DFT results

G0W0@HSE06 with spin-orbit coupling run on MgPt2Ge (P63/mmc), start: HSE06 finished: margin of the class by G0W0 = 0.07 eV